DFT results

[r2SCAN] ScMg4 (I4/m): energy above the hull (EAH) = 58 meV/atom, atomization energy per atom = 2.14 eV atom⁻¹, D(E_F) = 0.65 per eV per atom, Sommerfeld parameter γ from the bare DOS at E_F = 7.65 mJ/(mol K²), ρ_calc = 2.05 g/cm3
[r2SCAN+rVV10] C₄H₆MnN₆O₃ (#14): 50 K vibrational entropy = 36 J/(mol K), 100 K vibrational entropy = 106 J/(mol K), 200 K vibrational entropy = 232 J/(mol K), 298 K vibrational entropy = 334 J/(mol K), 600 K vibrational entropy = 558 J/(mol K), 1000 K vibrational entropy = 756 J/(mol K)
[r2SCAN] iron digermanide (FeGe2) (#12): energy above the hull (EAH) = 166 meV/atom, atomization energy per atom = 4.01 eV atom⁻¹, D(E_F) = 0.26 per eV per atom, Sommerfeld parameter γ from the bare DOS at E_F = 1.86 mJ/(mol K²), ρ_calc = 7.57 g/cm3 [expt.: FeGe2 (tetragonal, I4/mcm): density 7.7 g/cm³]
[r2SCAN] PtRhMn₆ (#123): energy above the hull (EAH) = 14 meV/atom, atomization energy per atom = 4.20 eV atom⁻¹, D(E_F) = 0.38 per eV per atom, Sommerfeld parameter γ from the bare DOS at E_F = 7.28 mJ/(mol K²), ρ_calc = 9.18 g/cm3, formation energy per atom including spin-orbit coupling = -0.388 eV atom⁻¹
[r2SCAN] LaSrN₂ (#12): energy above the hull (EAH) = 43 meV/atom, atomization energy per atom = 4.89 eV atom⁻¹, D(E_F) = 0.20 per eV per atom, Sommerfeld parameter γ from the bare DOS at E_F = 1.88 mJ/(mol K²), ρ_calc = 5.32 g/cm3
[r2SCAN] LaMgRh2Si2 (P-3m1): energy above the hull (EAH) = 23 meV/atom, atomization energy per atom = 5.23 eV atom⁻¹, D(E_F) = 0.45 per eV per atom, Sommerfeld parameter γ from the bare DOS at E_F = 6.36 mJ/(mol K²), ρ_calc = 6.48 g/cm3
[PBEsol+DMFT] GaCo₃Mg₂ (#166), +2% biaxial strain in the (0001) plane: electronic heat capacity coefficient = 98.28 mJ/(mol K²)
[r2SCAN] Al₂NiCa (#63): energy above the hull (EAH) = 0.0 meV/atom, atomization energy per atom = 3.98 eV atom⁻¹, D(E_F) = 0.45 per eV per atom, Sommerfeld parameter γ from the bare DOS at E_F = 4.28 mJ/(mol K²), ρ_calc = 3.40 g/cm3
[PBEsol+DMFT] MoZr₂Mg(110) (#123), 4.8 Å film: electronic heat capacity coefficient = 12.160 mJ/(mol K²)
[r2SCAN] PdSn2: relative volume of formation = -6.52 %, heat of formation = -121.5 kJ/mol, energy above the convex hull of competing phases = -7.2 kJ/mol
[r2SCAN] InAu₃Ag₂ (#65): energy above the hull (EAH) = 39 meV/atom, atomization energy per atom = 3.17 eV atom⁻¹, D(E_F) = 0.30 per eV per atom, Sommerfeld parameter γ from the bare DOS at E_F = 4.20 mJ/(mol K²), ρ_calc = 14.08 g/cm3, formation energy per atom including spin-orbit coupling = -0.102 eV atom⁻¹
[PBEsol+DMFT] WPd3 (Pm-3m): electronic heat capacity coefficient = 19.952 mJ/(mol K²)
[r2SCAN] Ag₃Sn with 4 of 18 Ag atoms replaced by Pd and 2 of 6 Sn atoms by Bi (remark: it fails the test of stability): relative volume of formation = -7.44 %, heat of formation = -0.1035 eV/atom, energy above the convex hull of competing phases = 0.088 eV/atom
[r2SCAN] Al₁₂AuSc₄ (#229): energy above the hull (EAH) = 64 meV/atom, atomization energy per atom = 4.13 eV atom⁻¹, D(E_F) = 0.34 per eV per atom, Sommerfeld parameter γ from the bare DOS at E_F = 13.6 mJ/(mol K²), ρ_calc = 3.90 g/cm3, formation energy per atom including spin-orbit coupling = -0.453 eV atom⁻¹
[r2SCAN] AlPtZr (#189): energy above the hull (EAH) = 0.0 meV/atom, atomization energy per atom = 6.13 eV atom⁻¹, D(E_F) = 0.65 per eV per atom, Sommerfeld parameter γ from the bare DOS at E_F = 4.59 mJ/(mol K²), ρ_calc = 9.78 g/cm3, formation energy per atom including spin-orbit coupling = -1.146 eV atom⁻¹
[r2SCAN] IrRh₄Fe₅ (#123): energy above the hull (EAH) = 12 meV/atom, atomization energy per atom = 5.44 eV atom⁻¹, D(E_F) = 0.84 per eV per atom, Sommerfeld parameter γ from the bare DOS at E_F = 19.9 mJ/(mol K²), ρ_calc = 10.91 g/cm3, formation energy per atom including spin-orbit coupling = -0.213 eV atom⁻¹